Calculated properties

Sr$_3$SeO$_6$ (space group R$\bar{3}$) was studied in r2SCAN, where its cell volume (hexagonal axes) equals 415.2 Å³, its number of atoms in the cell equals 30 and its volume per atom equals 13.84 Å³.
LuAl$_3$O$_6$ (space group R3) was studied in r2SCAN, where its unit cell volume (hexagonal axes) equals 285.3 Å³ and its number of formula units Z equals 3.
Within PBE, KLiSe (space group P4/nmm) is found to have a volume of the unit cell of 149.4 Å³ and a number of formula units Z of 2.
Within PET-OMat-S (machine-learned potential), Fe2P-type Co$_2$P is found to have a cell volume of 96.59 Å³ and a number of formula units Z of 3.
HfZr$_3$Se$_2$ (space group P4mm) was studied in r2SCAN, where its volume of the conventional unit cell equals 128.8 Å³, its number of formula units Z equals 1 and its volume per atom equals 21.46 Å³.
AgAl$_7$ (space group Pmmm) was studied in PBEsol, where its unit cell volume (8 atoms) equals 130.3 Å³.
Within PET-MAD-S 1.6 (machine-learned potential), SrRuN$_2$ (space group P4/nmm) is found to have a unit cell volume (8 atoms) of 116.0 Å³.
Within SevenNet-l3i5 (machine-learned potential), Rb$_2$SeF$_4$Br$_2$ (space group I4/mmm) is found to have a cell volume V (Z = 2) of 488.6 Å³ and a volume per atom of 27.14 Å³.
Within PBEsol, LaMo$_5$O$_8$ (space group P2$_1$/c) is found to have a unit-cell volume (56 atoms) of 635.6 Å³.
Within EAM (force field), Ni$_3$Cu$_5$ (space group Cm) is found to have a cell volume (16 atoms) of 186.1 Å³ and a volume per atom of 11.63 Å³.
SnSiO$_3$ (space group R$\bar{3}$) was studied in MACE-MPA-0 (machine-learned potential), where its cell volume (hexagonal axes) equals 433.4 Å³, its number of formula units Z equals 6 and its volume per atom equals 14.45 Å³.
Within WC, ordered AlP$_{0.5}$As$_{0.5}$ (space group R3m) is found to have a cell volume V (hexagonal axes) of 263.8 Å³ and a number of atoms in the cell of 12.